Calculated properties

With HSE06, we obtain for Ni7Ag (Fm-3m) (constrained to the Pd7Ag lattice) a lowest optical phonon at the zone centre (negative if imaginary) of 70.31 cm⁻¹.
With PET-MAD-S 1.6 (machine-learned potential), we obtain for Nb3Au (Pm-3n) (+0.5% biaxial strain in the (110) plane) a lowest optical phonon at the zone centre (negative if imaginary) of 44.02 cm⁻¹.
Calculations on Cs4Br2IClF4 (Amm2) with r²SCAN yield a lowest optical phonon at the zone centre (negative if imaginary) of 28.94 cm⁻¹, a mean electronic relative permittivity of 2.710 and a long-wavelength refractive index (mean over directions) of 1.646.
Calculations on Ti3Sb (Cmcm) with PET-OMat-S (machine-learned potential) yield a lowest optical phonon at the zone centre (negative if imaginary) of -47.35 cm⁻¹.